crystal  method  remark  spin polarisation of the electronic states near the Fermi level [%]
trilayer nickelate La4Ni3O8  GGA-PBEsol  doubtful: two programs disagree under PBEsol  -25.91